{"compound": "Mg-Au compound MgAu2", "space_group": "I4/mmm, tetragonal", "method": "r²SCAN", "shear modulus [GPa]": 22, "Young's modulus [GPa]": 62}
{"compound": "HfZrAu2Ge4", "space_group": "P4mm", "method": "r²SCAN", "width of hyperbolic range [eV]": 0.00, "mean interband ε2 from 800 to 2500 nm": 45}
{"compound": "gold sulfide Au2S", "space_group": "Pn-3m, cubic", "method": "GGA-PBEsol", "lowest optical phonon at the zone centre (negative if imaginary) [cm⁻¹]": 18.21}
{"compound": "calcium manganese sulfide Ca2MnS3", "space_group": "C2/m, monoclinic", "method": "r²SCAN", "remark": "doubtful: it includes the strain energy of another functional's geometry", "formation energy [eV/atom]": -1.96}
{"compound": "As1 Np2 Se1", "space_group": "P4/mmm, tetragonal", "method": "r²SCAN", "remark": "One compound that might be among its lowest competing phases, Np5As3Se2 (structure by analogy, space group C2/c, with 20 atoms in its primitive cell), went uncalculated, so the energy above the hull may be too low", "energy above hull [meV/atom]": 46}
{"compound": "Ta-Zn compound TaZn2", "space_group": "P63/mmc, hexagonal", "method": "r²SCAN", "compliances at 0 K (S11 + S12) [1/TPa]": 3.07, "compliances at 0 K (S13) [1/TPa]": -0.99, "compliances at 0 K (S33) [1/TPa]": 3.86}
{"compound": "francium lutetium telluride FrLuTe2", "space_group": "P63/mmc, hexagonal", "method": "HSE06", "theoretical smallest direct gap [eV]": 2.278}
{"compound": "Cu3 P1 Se4", "space_group": "P-43m, cubic", "system": "(001) plane strained biaxially by +0.5%", "method": "r²SCAN", "lowest optical phonon at the zone centre (negative if imaginary) [cm⁻¹]": 58.18}
{"compound": "Bi1 F1 O2 Zn1", "space_group": "P4mm, tetragonal", "system": "temperature: 300 K", "method": "r2SCAN+rVV10", "median speed (heat carriers along the best direction) [km/s]": 1.9, "median lifetime (heat carriers along the best direction) [ps]": 6.3}
{"compound": "bismuth indium sulfide BiInS2", "space_group": "P3m1, trigonal", "method": "r²SCAN", "r2SCAN gap without the coupling [eV]": 1.34}
{"compound": "Ni1 O10 Te2 V2", "space_group": "P-1, triclinic", "system": "temperature: 600 K", "method": "r2SCAN+U", "lattice thermal conductivity within one 100 nm grain (a) [W/(m K)]": 1.9, "lattice thermal conductivity within one 100 nm grain (b) [W/(m K)]": 2.6, "lattice thermal conductivity within one 100 nm grain (c) [W/(m K)]": 2.0}
{"compound": "Rh-Co-Sn compound Rh2CoSn", "space_group": "I4/mmm, tetragonal", "method": "GGA-PBEsol", "formation energy [eV/atom]": -0.21}
{"compound": "SbI3 on Bi2Te2S", "method": "r2SCAN+rVV10", "binding energy [meV/Å²]": 11.14, "spacing [Å]": 3.709}
{"compound": "B2 Ce3 N3 Ni2", "space_group": "I4/mmm, tetragonal", "method": "r²SCAN", "remark": "metallic, and in good metals electrons carry most of the heat", "bulk over shear modulus": 1.72, "longitudinal sound speed [km/s]": 6.05, "transverse sound speed [km/s]": 3.46, "mean sound speed [km/s]": 3.84, "Debye temperature [K]": 487, "minimum lattice thermal conductivity [W/(m K)]": 1.3}
{"compound": "SnCdSe2", "space_group": "P4/mmm", "method": "GGA-PBEsol", "lattice constant a [Å]": 4.094, "lattice constant c [Å]": 5.781, "density [g/cm³]": 6.669, "mean distance to the nearest neighbour [Å]": 2.891, "shortest distance between two atoms [Å]": 2.891}
{"compound": "hafnium gallium nitride Hf2GaN", "space_group": "R-3m, rhombohedral", "system": "(11-20) facet, thickness t = 9.5 Å", "method": "r2SCAN+SOC", "work function [eV]": 3.39}
{"compound": "r-BN", "space_group": "R3m, rhombohedral", "method": "r2SCAN+rVV10", "energy above hull [meV/atom]": 0.0, "cohesive energy [eV/atom]": 6.96, "density [g/cm³]": 2.34, "experimental value": "density 2.29 g/cm³ (r-BN); BN (phase not stated): cohesive energy 1299 kJ/mol (heats of formation)"}
{"compound": "(001)-oriented C2 S2 Si3 surface", "space_group": "P-4m2, tetragonal", "method": "r2SCAN+rVV10", "surface energy [J/m2]": 0.17}
{"compound": "cubic silver(110)/orthorhombic Ba3P4(010) interface", "method": "r2SCAN+rVV10", "shortest distance across [Å]": 2.45, "interface dipole [eV]": 1.59}
{"compound": "strontium gold aluminum silicide SrAu4Al8Si", "space_group": "P4mm, tetragonal", "method": "r²SCAN", "formation energy [eV/atom]": -0.53}
{"compound": "Mo1 Nb2 Ni3 Ru3 W3", "space_group": "P-1, triclinic", "method": "GGA-PBEsol", "transverse speed of sound in a polycrystal [km/s]": 2.975, "elastic Debye temperature [K]": 411.9}
{"compound": "Ag2 C1 O3", "space_group": "P21/m, monoclinic", "method": "r²SCAN", "highest polar longitudinal frequency [cm-1]": 1497}
{"compound": "tetragonal niobium dioxide (101)/orthorhombic Si2CN4(100) interface", "method": "r2SCAN+rVV10", "work of separation [J/m²]": 1.46, "shortest distance across [Å]": 1.66, "interface dipole [eV]": -1.88}
{"compound": "Cl1 Cu2 S1", "space_group": "I-42d, tetragonal", "method": "r²SCAN", "density [g/cm³]": 4.34, "energy above competing phases [meV/atom]": 11, "cohesive energy [eV/atom]": 3.46, "states at Fermi level [per eV per atom]": 0.86}
{"compound": "VRuIrAl", "space_group": "F-43m", "method": "r²SCAN", "magnetisation [T]": 0.22, "spin polarisation at Fermi level [%]": 100}
{"compound": "C6H9ClN2O6S", "space_group": "P21, monoclinic", "method": "r2SCAN+rVV10", "energy above hull [meV/atom]": 514, "cohesive energy [eV/atom]": 4.22, "density [g/cm³]": 1.89}
{"compound": "B2 Be1 C2", "space_group": "Pmmn, orthorhombic", "method": "r²SCAN", "formation energy [eV/atom]": -0.15}
{"compound": "Sr2YCu2GaO7", "space_group": "Ima2", "method": "r²SCAN", "bulk modulus [GPa]": 126}
{"compound": "Ca2Sb2O7", "space_group": "Imma", "method": "HSE06", "theoretical band gap [eV]": 3.78, "experimental value": "band gap 3.9 eV (weberite)"}
{"compound": "Pr2SnS5", "space_group": "Pbam", "method": "r²SCAN", "field gradient Vzz (Sn) [×10²¹ V/m²]": 3.70, "field gradient's asymmetry (Sn)": 0.20}
{"compound": "orthorhombic titanium monosilicide (001)/monoclinic lanthanum tantalate (011) interface", "method": "r2SCAN+rVV10", "shortest distance across [Å]": 1.71, "interface dipole [eV]": -0.15}
{"compound": "Be3Zn2SeTe4", "space_group": "R3m", "system": "-2.25% uniaxial strain along [11-20]", "method": "HSE06", "theoretical smallest direct gap [eV]": 2.071}